Calculated properties

## non-crystalline Al$_{32.6}$Mg$_{9.2}$O$_{58.2}$
r2SCAN+rVV10 results
remark: a learned potential made the glass
mass density: 3.07 g/cm³

## MoMnP (Pnma)
r2SCAN meta-GGA results
ρ: 7.91 g/cm³
signed distance to the hull of all other phases (positive above): 11 meV atom⁻¹
E$_{coh}$: 4.58 eV/atom
density of states at the Fermi energy: 0.45 per eV per atom

## Mn$_8$Ge (Fmmm)
r2SCAN meta-GGA results
ρ: 6.36 g/cm³
signed distance to the hull of all other phases (positive above): 28 meV atom⁻¹
E$_{coh}$: 3.35 eV/atom
density of states at the Fermi energy: 0.57 per eV per atom

## Ag$_2$SnF$_8$ (C2/m)
r2SCAN+rVV10 results
ρ: 5.39 g/cm³
signed distance to the hull of all other phases (positive above): 31 meV atom⁻¹
E$_{coh}$: 3.47 eV/atom

## Be$_2$MnO$_3$ (Pna2$_1$)
r2SCAN+U results
ρ: 3.90 g/cm³
signed distance to the hull of all other phases (positive above): 77 meV atom⁻¹

## MgAuB$_4$ (P6/mmm), superlattice period 1 + 1
r2SCAN meta-GGA results
ρ: 7.351 g/cm³
average nearest-neighbour interatomic distance: 2.033 Å
lattice parameter a: 3.077 Å
mean bond length at the Mg site for 12-fold coordination: 2.447 Å

## non-crystalline In$_{22.6}$Sn$_{14.5}$O$_{62.9}$
r2SCAN+rVV10 results
remark: a learned potential made the glass
mass density: 6.852 g/cm³
modulus of elasticity: 121.102 GPa
average cation coordination number: 5.796
bond length (mean): 2.125 Å
formation energy per atom (E$_{form}$): -1.792 eV/atom

## W$_3$Si$_4$O$_8$S$_6$ (P$\bar{6}$2m)
r2SCAN+rVV10 results
ρ: 4.88 g/cm³
signed distance to the hull of all other phases (positive above): 42 meV atom⁻¹
E$_{coh}$: 6.18 eV/atom

## MgNi2Pd9Te2 (P4mm)
r2SCAN meta-GGA results
ρ: 10.06 g/cm³
signed distance to the hull of all other phases (positive above): 71 meV atom⁻¹
E$_{coh}$: 3.99 eV/atom

## manganese bismuth (P4/mmm)
r2SCAN meta-GGA results
ρ: 9.45 g/cm³
signed distance to the hull of all other phases (positive above): 243 meV atom⁻¹
E$_{coh}$: 2.56 eV/atom
density of states at the Fermi energy: 0.52 per eV per atom
observed: MnBi (NiAs type, P63/mmc): density 9040 kg/m³, or 9.04 g/cm³

## ScMn$_4$Al$_8$ (I4/mmm)
r2SCAN meta-GGA results
ρ: 4.10 g/cm³
signed distance to the hull of all other phases (positive above): 17 meV atom⁻¹
E$_{coh}$: 3.86 eV/atom
density of states at the Fermi energy: 0.27 per eV per atom

## LaY$_2$BiTa$_2$O$_{12}$ (P2/c)
r2SCAN meta-GGA results
ρ: 7.60 g/cm³
signed distance to the hull of all other phases (positive above): 13 meV atom⁻¹
E$_{coh}$: 6.67 eV/atom